Simulation summary

compound  symmetry  method  remark  result
B6MgTi2  P6/mmm, no. 191  GGA-PBEsol  -  unit cell volume (9 atoms) 77.82 Å³; volume per atom 8.646 Å³
Ag5Ti2  R-3m, no. 166  PET-OMat-S (machine-learned potential)  -  cell volume V (hexagonal axes, Z = 3) 371.2 Å³
skutterudite LaP12Ru4  -  r²SCAN+D4  -  unit cell volume (Z = 2) 523.6 Å³
Na2O3V  C2/m, no. 12  r²SCAN+rVV10  -  cell volume V (Z = 4) 253.4 Å³
LiO3Sc2  I4/mmm, no. 139  r²SCAN  -  volume of the conventional unit cell (12 atoms) 123.0 Å³; volume per atom 10.25 Å³
9R copper  -  GGA-PBEsol  -  cell volume (hexagonal axes, 9 atoms) 101.9 Å³
GdAuS2  C2/m  r²SCAN  -  volume of the unit cell 218.2 Å³; number of atoms in the cell 8; volume per atom 27.27 Å³
Ga4Ru3  C2/m, no. 12  GGA-PBEsol  -  unit cell volume 226.4 Å³; number of formula units Z 2
Ag3Hf2Pd  P4mm, no. 99  r²SCAN  -  volume of the unit cell (Z = 1) 107.3 Å³; volume per atom 17.89 Å³
CoNi4Pd2  R3m, no. 160  EAM (force field)  -  unit cell volume (hexagonal axes) 258.3 Å³; number of formula units Z 3
kesterite copper magnesium tin sulfide  -  vdW-DF3-opt2  -  unit cell volume (16 atoms) 330.9 Å³
In3Te4  R-3m, no. 166  r²SCAN+rVV10  -  conventional cell volume (hexagonal axes, Z = 3) 650.6 Å³
InN3Sc2  C2/m, no. 12  PET-OMAD-S (machine-learned potential)  -  cell volume (Z = 4) 278.9 Å³
Li2O11Si5  C2, no. 5  r²SCAN+rVV10  -  conventional cell volume 971.3 Å³; number of atoms in the cell 72; volume per atom 13.49 Å³
CRhV2  R3m, no. 160  MACE-MPA-0 (machine-learned potential)  -  unit cell volume (hexagonal axes) 142.5 Å³; number of atoms in the cell 12; volume per atom 11.87 Å³
AgAl3As2Te2  P-4m2  HSE  -  unit cell volume (8 atoms) 213.1 Å³
wurtzite mercuric selenide  -  Stillinger-Weber (force field)  -  volume of the conventional unit cell 112.6 Å³; number of atoms in the cell 4
CoHf3Ni2Si3  P3m1, no. 156  MACE-MPA-0 (machine-learned potential)  -  unit cell volume (Z = 1) 147.8 Å³
BeMgSe2  I-42d, no. 122  r²SCAN  -  unit cell volume (Z = 4) 341.3 Å³
Co5RuSc6  Immm, no. 71  r²SCAN  -  volume of the unit cell 374.9 Å³; number of atoms in the cell 24
CrGeNi4O8  F-43m, no. 216  PBE+U  -  conventional cell volume (56 atoms) 576.2 Å³; volume per atom 10.29 Å³
GeSr2Te5  Cm, no. 8  PET-OMat-S (machine-learned potential)  -  cell volume (Z = 2) 563.4 Å³
CoErSi  Pnma, no. 62  r²SCAN  -  volume of the unit cell 194.2 Å³; number of atoms in the cell 12
magnesium chromite  I41/amd, no. 141  PET-OMat-S+D3(BJ) (machine-learned potential)  doubtful  unit cell volume (Z = 4) 300.0 Å³
GeZn3  Pm-3m, no. 221  rev-vdW-DF2  -  cell volume V 66.36 Å³; number of atoms in the cell 4
CI2Y2  R-3m, no. 166  r²SCAN+rVV10  -  volume of the conventional unit cell (hexagonal axes, 15 atoms) 404.1 Å³; volume per atom 26.94 Å³
monoclinic zirconium oxide  -  GGA-PBE  -  unit cell volume (12 atoms) 144.2 Å³
zinc-blende boron phosphide  F-43m, no. 216  vdW-DF3-opt2  -  unit cell volume (8 atoms) 93.36 Å³
NbS6SiSn2  C2, no. 5  r²SCAN+rVV10  -  unit-cell volume (Z = 8) 1828 Å³
Sr2RuRhO6  R-3  r²SCAN  -  cell volume (hexagonal axes, 30 atoms) 366.0 Å³
Ag2AuSb  P3m1, no. 156  r²SCAN  -  conventional cell volume 79.53 Å³; number of formula units Z 1
InN3Zn3  Cmc21, no. 36  r²SCAN  -  volume of the unit cell (56 atoms) 753.8 Å³; volume per atom 13.46 Å³